CsK2Pt3P2 (R-3m, rhombohedral)
functional: r2SCAN+rVV10
plasma frequency ωp: 2.55 eV
root-mean-square Fermi velocity: 3.06 ×10⁵ m/s
product of resistivity and mean free path: 26.1 ×10⁻¹⁶ Ω m²
minimum unscreened plasma frequency: 1.50 eV
ωp,max: 2.94 eV
resistivity–mean free path product along the best axis: 21.1 ×10⁻¹⁶ Ω m²